Calculated properties

| formula | space group | functional | remark | result |
|---|---|---|---|---|
| Hf₃ZrO₈ | P-4m2 | PET-MAD-S 1.6 (machine-learned potential) | - | volume of the unit cell 133.9 Å³; number of formula units Z 1 |
| La₃Bi | Pm-3m | DFT-PBE | - | volume of the unit cell (4 atoms) 131.0 Å³ |
| Zr₃Ge₃N₈ | R3 | DFT-PBE | - | volume of the unit cell (hexagonal axes) 578.4 Å³; number of atoms in the cell 42 |
| Ti₃Pd₅ | P4/mmm | EAM (force field) | doubtful: it relaxed to a cell whose proportions differ from the given one's by over 8% | volume of the unit cell 131.1 Å³; number of formula units Z 1; volume per atom 16.39 Å³ |
| 2H-InAs | - | PBEsol+D3(BJ) | - | volume of the unit cell (4 atoms) 108.8 Å³; volume per atom 27.21 Å³ |
| Cu₂HgSiTe₂Se₂ | C2 | r2SCAN+rVV10 | - | volume of the unit cell 396.5 Å³; number of formula units Z 2 |
| Tl₂TeBr₆ | P4/mnc | r2SCAN+rVV10 | - | volume of the unit cell 582.3 Å³; number of atoms in the cell 18 |
| AgPu(SO₄)₂ | C2/m | DFT-r2SCAN | - | volume of the unit cell 343.4 Å³; number of atoms in the cell 24; volume per atom 14.31 Å³ |